DFT results

r²SCAN predicts that RuPd3As2 in Ibam, no. 72 has an intensity reflection coefficient at 450 nm of 49 %, an intensity reflection coefficient at 550 nm of 52 %, an intensity reflection coefficient at 633 nm of 56 % and an intensity reflection coefficient at 650 nm of 57 %.